DFT results

CsCl-type TiRu by SCAN => conventional cell volume (Z = 1) 28.58 Å³
FeTaO4 (Cmmm) by r2SCAN+U => unit cell volume 134.2 Å³, number of formula units Z 2
CoNiSi4 (R-3m) by SevenNet-l3i5 (machine-learned potential) => cell volume V (hexagonal axes, 18 atoms) 233.7 Å³
cubic Ag3VS4 (P-43m, no. 215) by r2SCAN meta-GGA => unit-cell volume 214.1 Å³, number of atoms in the cell 8